First-principles data

compound & symmetry & system & method & remark & result & expt. \\
\hline
rodolicoite (ferric phosphate) & - & - & r²SCAN+U & - & Curie Weiss temperature -80 K & Curie-Weiss temperature = -60 K (trigonal) \\
CuPd4Fe & No. 65 & - & r²SCAN + SOC & - & magnetic anisotropy constant 0.21 MJ/m³; magnetic anisotropy energy 0.11 meV per magnetic atom; magnetic anisotropy field 0.82 T; magnetic hardness parameter 0.81; bound on the energy product 79 kJ/m³; spin magnetisation 0.63 T & - \\
MnK2I4 & No. 11 & - & r²SCAN+U+rVV10 & - & energy above hull 17 meV/atom; density 3.70 g/cm³; formation energy with spin-orbit coupling -1.299 eV/atom & - \\
ScTe2 & No. 71 & - & DFT-r2SCAN & - & superconducting gap 0.069 meV; London penetration depth 60 nm; coherence length 1600 nm; Sommerfeld coefficient with phonon enhancement 2.9 mJ/(K² mol of formula units); states of both spins at Fermi level 0.28 per eV per atom; plasma energy 4.0 eV & - \\
BaTiN2 & P4/nmm & at 600 K & DFT-r2SCAN & - & lattice thermal conductivity within one 100 nm grain (a) 4.2 W/(m K); lattice thermal conductivity within one 100 nm grain (b) 4.2 W/(m K); lattice thermal conductivity within one 100 nm grain (c) 2.4 W/(m K) & - \\
Al8Cu4Dy & No. 139 & - & DFT-r2SCAN & without LO-TO splitting & top optical phonon 390 cm-1 & - \\
C5H9NO3S & No. 2 & - & r²SCAN+rVV10 & - & energy above hull 286 meV/atom; cohesive energy 4.31 eV/atom; density 1.53 g/cm³ & - \\
Sn3Ru4Hf & No. 139 & - & DFT-r2SCAN & - & resistivity times mean free path along worst axis 52.0 ×10⁻¹⁶ Ω m² & - \\
(110)-oriented Ga2GeTe surface & No. 122 & - & r²SCAN+rVV10 & - & surface ionization energy 4.81 eV & - \\
InGaAs2(001)/TiGe2 interface & - & - & r²SCAN with HSE06 band edges & this method failed a lab check: a barrier's change between two contacts on one III–V crystal; this method failed a lab check: a barrier's change between two nitrides or other such compounds on Si or Ge & electron barrier -0.170 eV; hole barrier 0.689 eV & - \\
ZnAu2Mg & No. 123 & - & DFT-r2SCAN & - & permittivity at 633 nm (ε1) -21; permittivity at 633 nm (ε2) 25 & - \\
PaLiKS3 & No. 11 & - & r²SCAN+rVV10 shifted to the HSE06 gap & - & refractive index at 589 nm (at 33° from a) 2.06; refractive index at 589 nm (at 49° from b) 2.38; refractive index at 589 nm (at 41° from b) 2.44 & - \\
C22H16CoN14S2 & P-1 & - & r²SCAN+rVV10 & - & mean Bader charge (Co) 1.42 e; mean Bader charge (C) 0.49 e; mean Bader charge (N) -1.04 e; mean Bader charge (H) 0.13 e; mean Bader charge (S) 0.11 e & - \\
NiPt2Zn3 & P-3m1 & - & DFT-r2SCAN & - & plasma frequency 5.08 eV; rms Fermi velocity 6.17 ×10⁵ m/s; resistivity times mean free path 14.5 ×10⁻¹⁶ Ω m²; lowest plasma frequency 4.90 eV; highest plasma frequency 5.16 eV; resistivity times mean free path along best axis 13.3 ×10⁻¹⁶ Ω m² & - \\
gallium(III) oxide & No. 60 & Er_Ga center & r²SCAN with HSE06 band edges & further charges may be stable & unpaired electrons outside 4f shells (charge +2) 0.00; unpaired electrons outside 4f shells (charge +1) 1; unpaired electrons outside 4f shells (charge 0) 0.00 & - \\
Ga8Ag3Mg2 & No. 12 & - & DFT-r2SCAN & - & absorption of a small sphere in water (400 to 700 nm) 8.9 μm²/μm³; absorption of a small sphere in water (700 to 1350 nm) 2.6 μm²/μm³ & - \\
Al4AuRh3 & No. 123 & - & DFT-r2SCAN & - & colour CIELAB (L*) 77; colour CIELAB (a*) 3; colour CIELAB (b*) 5; colour CIELAB (C*) 6 & - \\
Zn2Sn3O8 & C2/m & - & DFT-r2SCAN & - & nearest neighbours (Zn–O) 1.97 Å; nearest neighbours (Sn–O) 2.04 Å & - \\
half-Heusler SnRhTa & - & - & DFT-r2SCAN & - & volume 19.4 Å³/atom & - \\
Cu3MgSr3 & No. 63 & - & DFT-r2SCAN & - & shear modulus 15.4 GPa; Young's modulus 39.7 GPa; Poisson ratio 0.29; density 4.20 g/cm³; hydrostatic bulk modulus 31.6 GPa; universal anisotropy index 0.47 & - \\
Cu3Ba2F12 & No. 2 & - & DFT-r2SCAN & - & elastic constant (C24) -1.8 GPa; elastic constant (C25) 1.9 GPa; elastic constant (C26) -3.0 GPa; elastic constant (C34) -4.4 GPa; elastic constant (C35) -1.2 GPa; elastic constant (C36) -3.7 GPa & - \\
Cs3LiMoWO8 & P3m1 & - & DFT-r2SCAN & - & lowest optical phonon at the zone centre (negative if imaginary) 31.08 cm⁻¹ & - \\
Ba2MgReN4 & P21/m & - & DFT-r2SCAN & - & mean Bader charge (Ba) 1.33 e; mean Bader charge (Mg) 1.67 e; mean Bader charge (Re) 2.05 e; mean Bader charge (N) -1.60 e & - \\
V3O5F & P-1 & - & r²SCAN+U & - & nearest neighbours (V–O) 1.72 Å; nearest neighbours (V–F) 2.00 Å & - \\
Al2RhRu2Nb & No. 99 & Au_Ru center (8-fold site), 1 in 8 & r²SCAN+rVV10 & - & density of states within about 0.4 eV of the Fermi level 0.447 states/eV per atom & - \\
magnesium tetraboride & No. 62 & - & HSE06 + SOC & - & undoped conductivity over relaxation time (600 K) 0.012 ×10¹⁸ per Ω m s; undoped conductivity over relaxation time (900 K) 0.18 ×10¹⁸ per Ω m s & - \\
Al4P6S18 & No. 5 & neutral V_Al center, site 2a at 0 0 0, Al-rich & r²SCAN+rVV10 & - & defect formation energy 5.47 eV & - \\
VSr2F6 & No. 14 & - & r²SCAN+U & - & electrons per atom (filled shells, V 3d) 3.4; band centre from the valence band top (filled shells, V 3d) -1.02 eV; electrons per atom (filled shells, F 2p) 5.7; band centre from the valence band top (filled shells, F 2p) -6.03 eV & - \\
Sn2BaS3 & No. 15 & - & r²SCAN+rVV10 & - & mean electron mass 0.35 m_e & - \\
Au(111)/Ca-terminated CaTiO3(010) (orthorhombic perovskite type) interface & - & - & r²SCAN+rVV10 with HSE06 band edges & - & electron barrier 2.01 eV & - \\
C23H28N2O5 & No. 5 & - & r²SCAN+rVV10 & - & elastic constant (C44) 7.2 GPa; elastic constant (C55) 8.4 GPa; elastic constant (C66) 3.1 GPa; elastic constant (C15) -7.1 GPa; elastic constant (C25) 2.3 GPa; elastic constant (C35) 1.0 GPa & - \\
kalsilite (AlKSiO4) & No. 173 & - & DFT-r2SCAN & without LO-TO splitting & top optical phonon 1118 cm-1 & - \\